Calculated properties

When trigonal In<sub>3</sub>Pd<sub>4</sub>SbSn<sub>2</sub> (space group P3m1) is calculated with PBEsol+DMFT, the electronic heat capacity coefficient is 8.39 mJ/(mol K²). We ran r2SCAN meta-GGA on orthorhombic O<sub>7</sub>RuY<sub>3</sub> (space group C222<sub>1</sub>) and found that its isochoric molar heat capacity at 50 K is 31 J/(mol K), its isochoric molar heat capacity at 100 K is 88 J/(mol K), its isochoric molar heat capacity at 200 K is 173 J/(mol K), its isochoric molar heat capacity at 298 K is 216 J/(mol K), its isochoric molar heat capacity at 600 K is 256 J/(mol K) and its isochoric molar heat capacity at 1000 K is 267 J/(mol K). We ran r2SCAN meta-GGA on hexagonal CoRh<sub>3</sub> (space group P6<sub>3</sub>/mmc) and found that its E<sub>hull</sub> is 16 meV/atom, its atomisation energy per atom is 5.26 eV atom⁻¹, its DOS at E<sub>F</sub> is 0.78 per eV per atom, its γ<sub>band</sub> is 7.32 mJ/(mol K²) and its D<sub>calc</sub> is 11.54 g/cc. We ran r2SCAN meta-GGA on orthorhombic In<sub>3</sub>Ir<sub>2</sub>Sr (space group Cmcm) and found that its E<sub>hull</sub> is 27 meV/atom, its atomisation energy per atom is 4.27 eV atom⁻¹, its DOS at E<sub>F</sub> is 0.45 per eV per atom, its γ<sub>band</sub> is 6.36 mJ/(mol K²), its D<sub>calc</sub> is 10.17 g/cc and its DFT+SOC formation energy is -0.383 eV atom⁻¹. We ran r2SCAN meta-GGA on tetragonal GaHf<sub>2</sub>Zr (space group P4/mmm) and found that its E<sub>hull</sub> is 93 meV/atom, its atomisation energy per atom is 5.60 eV atom⁻¹, its DOS at E<sub>F</sub> is 0.72 per eV per atom, its γ<sub>band</sub> is 6.76 mJ/(mol K²), its D<sub>calc</sub> is 10.74 g/cc and its DFT+SOC formation energy is -0.281 eV atom⁻¹. We ran r2SCAN meta-GGA on rhombohedral Ca<sub>3</sub>Ni<sub>2</sub> (space group R-3) and found that its E<sub>hull</sub> is 83 meV/atom, its atomisation energy per atom is 3.13 eV atom⁻¹, its DOS at E<sub>F</sub> is 0.47 per eV per atom, its γ<sub>band</sub> is 5.55 mJ/(mol K²) and its D<sub>calc</sub> is 3.21 g/cc. We ran PET-MAD, harmonic, on a structure that the potential relaxed and DFT didn't on orthorhombic Ge<sub>3</sub>Pd<sub>2</sub>Ta (space group Pmc2<sub>1</sub>) and found that its MLIP ratio of the top to the bottom of the first phonon gap (1 if gapless) is 1, its vibrational zero-point energy calculated with a machine learning force field is 28.8 meV/atom and its MLIP vibrational entropy S<sub>vib</sub> at 298 K is 208.2 J/(mol K). We ran PBEsol+DMFT on monoclinic CoNi<sub>4</sub>Pt<sub>3</sub> (space group C2/m) and found that its electronic heat capacity coefficient is 134.88 mJ/(mol K²). We ran PBEsol+DMFT on the (10-10) surface of NbMoCo4 (space group P-3m1) (4.0 Å film) and found that its electronic heat capacity coefficient is 54.246 mJ/(mol K²). We ran r²SCAN+rVV10 on glassy Ge<sub>0.5</sub>Sb<sub>0.05</sub>Te<sub>0.18</sub>Se<sub>0.27</sub> (remark: a learned potential made the glass) and found that its vibrational entropy S<sub>vib</sub> at 300 K is 5.03 k_B per atom and its zero-point energy is 24.6 meV/atom. When tetragonal Ga<sub>4</sub>Ir<sub>3</sub>La<sub>2</sub>Ru (space group P-4m2) is calculated with r2SCAN meta-GGA, the E<sub>hull</sub> is 8 meV/atom, the atomisation energy per atom is 5.43 eV atom⁻¹, the DOS at E<sub>F</sub> is 0.53 per eV per atom, the γ<sub>band</sub> is 12.5 mJ/(mol K²), the D<sub>calc</sub> is 10.8 g/cc and the DFT+SOC formation energy is -0.731 eV atom⁻¹. We ran r2SCAN meta-GGA on tetragonal ordered Hf<sub>0.5</sub>Ti<sub>1.5</sub>Zn (space group P4/mmm) and found that its E<sub>hull</sub> is 53 meV/atom, its atomisation energy per atom is 4.03 eV atom⁻¹, its DOS at E<sub>F</sub> is 0.82 per eV per atom, its γ<sub>band</sub> is 5.82 mJ/(mol K²), its D<sub>calc</sub> is 7.40 g/cc and its DFT+SOC formation energy is -0.136 eV atom⁻¹.